Simulation summary

When Ag6SeSCl2 (P1) is calculated with r2SCAN, the electron effective mass in a direction tilted 15 degrees from the c axis is 0.23 mₑ, the electron effective mass m* along a direction tilted 14° from the reciprocal axis b* is 0.26 mₑ and the effective mass of electrons at an angle of 15° to the normal of the (100) plane is 0.31 mₑ. When ordered Mg0.25Cd0.75O (Pmmm) is calculated with r2SCAN, the me*[001] is 0.19 mₑ, the b-axis electron effective mass is 0.20 mₑ and the me* along a is 0.21 mₑ.